crystal; space group; method; result
Hf4AgZnGa6; C2/m, no. 12; GGA-PBEsol; "unit cell volume 399.3 Å³; number of formula units Z 2; volume per atom 16.64 Å³"
Sr6Ge2NS; P21/c; r2SCAN+rVV10; "unit cell volume 599.2 Å³; number of atoms in the cell 20; volume per atom 29.96 Å³"